When a bismuth-site vacancy in Bi3(TeO6)(BO3) (space group P63) (Δμ at the growth limit of lowest defect ΔHf) is calculated with r2SCAN with HSE06 band edges (remark: further charges may be stable), the defect formation energy at mid-gap is 2.56 eV.
When an oxygen atom occupying a phosphorus lattice site in Cu2P7 (space group C2/m) (8j site at (0.12, 0.34, 0.17), most favorable growth conditions for the defect) is calculated with r2SCAN with HSE06 band edges (remark: further charges may be stable), the defect formation energy at mid-gap is 1.91 eV.
We ran r2SCAN+rVV10 with HSE06 band edges on a samarium atom occupying a potassium lattice site in cubic CsK2Sb (Δμ at the growth limit of lowest defect ΔHf) (remark: further charges may be stable) and found that its defect formation energy at mid-gap is 0.77 eV.
We ran r2SCAN with HSE06 band edges on Cd on Ag's site in cubic Ag2O (space group Pn-3m) (in equilibrium with the phases into which the crystal would decompose) (remark: further charges may be stable) and found that its defect formation energy at mid-gap is 1.34 eV.
When interstitial silver in zinc-blende GaAs (Δμ at the growth limit of lowest defect ΔHf) is calculated with r2SCAN with HSE06 band edges, the defect formation energy at mid-gap is 2.18 eV.
We ran r2SCAN with HSE06 band edges on antisite magnesium on the zinc sublattice in Mg2CdZnS4 (space group I-42m) (Δμ at the growth limit of lowest defect ΔHf) and found that its defect formation energy at mid-gap is 0.00 eV.
We ran r2SCAN with HSE06 band edges on antisite gallium on the zinc sublattice in ZnGa2O4 (space group Imma) (Δμ at the growth limit of lowest defect ΔHf) and found that its defect formation energy at mid-gap is -1.41 eV.
When a sulfur atom occupying an oxygen lattice site in PtP2O6 (space group Pmna) (Wyckoff 8i, x = 0.11, y = 0.26, z = 0.83, growth conditions giving the defect its lowest formation energy) is calculated with r2SCAN with HSE06 band edges, the defect formation energy at mid-gap is 1.97 eV.
We ran r2SCAN+rVV10 with HSE06 band edges on a bromine atom occupying a selenium lattice site in BaB2Se4 (space group Cc) (Wyckoff position 4a at (0.1, 0.22, 0.53), chemical potentials most favourable to the defect) and found that its defect formation energy at mid-gap is 1.59 eV.
We ran r2SCAN+rVV10 with HSE06 band edges on a fluorine atom occupying an oxygen lattice site in C18H15CrNO3 (space group P-1) (Wyckoff 2i, x = 0.41, y = 0.1, z = 0.03, at equilibrium with the decomposition phases) and found that its defect formation energy at mid-gap is 3.77 eV.
When a lanthanum atom occupying a strontium lattice site in BaSr4Au2O8 (space group I4/mmm) (Δμ at the growth limit of lowest defect ΔHf) is calculated with r2SCAN with HSE06 band edges (remark: further charges may be stable), the defect formation energy at mid-gap is 0.40 eV.
We ran r2SCAN+rVV10 with HSE06 band edges on a tin atom occupying an antimony lattice site in LaSb3Te6 (space group P21/m) (crystallographic site 2e at (0.61, 0.25, 0.14), synthesis conditions most favoring the defect) and found that its defect formation energy at mid-gap is 0.05 eV.
We ran r2SCAN+rVV10 with HSE06 band edges on a carbon atom occupying an arsenic lattice site in luzonite-type InGa3As4 (Δμ at the growth limit of lowest defect ΔHf) and found that its defect formation energy at mid-gap is 1.85 eV.
We ran r2SCAN with HSE06 band edges on a sodium self-interstitial in cubic antiperovskite Na3OCl (Δμ at the growth limit of lowest defect ΔHf) and found that its defect formation energy at mid-gap is -0.27 eV.
We ran r2SCAN with HSE06 band edges on a gallium atom occupying an indium lattice site in RuIn3 (space group P42/mnm) (4c site at fractional coordinates (0, 0.5, 0), growth optimized for forming this defect) and found that its defect formation energy at mid-gap is 0.08 eV.
We ran r2SCAN with HSE06 band edges on antisite silver on the zinc sublattice in AgZnPO4 (space group P21/c) (Δμ at the growth limit of lowest defect ΔHf) (remark: further charges may be stable) and found that its defect formation energy at mid-gap is 0.75 eV.
We ran r2SCAN+rVV10 with HSE06 band edges on interstitial lithium in PtS2 (space group R-3m) (Δμ at the growth limit of lowest defect ΔHf) and found that its defect formation energy at mid-gap is 0.51 eV.
When Te on Se's site in Be5Te3Se2 (space group I-4m2) (in the growth that favours it most) is calculated with r2SCAN with HSE06 band edges, the defect formation energy at mid-gap is -0.05 eV.
When interstitial Al in CuAlBr4 (space group P-42c) (in equilibrium with the phases into which the crystal would decompose) is calculated with r2SCAN+rVV10 with HSE06 band edges (remark: further charges may be stable), the defect formation energy at mid-gap is 5.26 eV.
We ran r2SCAN with HSE06 band edges on antisite cesium on the sodium sublattice in CsNa8B21O36 (space group I-4) (at (0.17, 0.21, 0.26), Wyckoff 8g, synthesis conditions most conducive to this defect) and found that its defect formation energy at mid-gap is 1.06 eV.
We ran r2SCAN with HSE06 band edges on interstitial lithium in Ti2O(PO4)2 (space group P-1) (Δμ at the growth limit of lowest defect ΔHf) (remark: further charges may be stable) and found that its defect formation energy at mid-gap is -0.29 eV.
When F on O's site in CaCrO4 (space group I41/amd) (in the growth that favours it most) is calculated with r2SCAN with HSE06 band edges, the defect formation energy at mid-gap is 0.87 eV.
We ran r2SCAN with HSE06 band edges on a nitrogen atom occupying an oxygen lattice site in BaSi(PO4)2 (space group C2/m) (8j site at (0.02, 0.25, 0.33), most favorable growth conditions for the defect) (remark: further charges may be stable) and found that its defect formation energy at mid-gap is 1.67 eV.
We ran r2SCAN+rVV10 with HSE06 band edges on a nitrogen atom occupying a sulfur lattice site in SrSbS2F (space group P-1) (Wyckoff 2i, x = 0.16, y = 0.38, z = 0.38, growth conditions giving the defect its lowest formation energy) and found that its defect formation energy at mid-gap is 2.73 eV.